Calculations on Ca7ZnTi8Te8O48 (P312) with r2SCANh yield a unit cell volume (72 atoms) of 900.7 Å³.
Calculations on Ca2SnO4 (Pbam) with PET-MAD-S 1.6 (machine-learned potential) yield a unit cell volume (Z = 2) of 182.4 Å³.
With r2SCAN, we obtain for wurtzite MgO (P63mc) a unit cell volume of 47.13 Å³ and a number of formula units Z of 2.
With PET-OMat-S (machine-learned potential), we obtain for Li2ZnTaO4 (P-6m2) a unit cell volume of 91.07 Å³, a number of formula units Z of 1 and a volume per atom of 11.38 Å³.